Simulation summary

crystal & method & remark & E − E$_{fcc}$ [meV atom⁻¹] \\
\hline
hcp strontium & HSE & doubtful: it includes the strain energy of another functional's geometry & 7.28 \\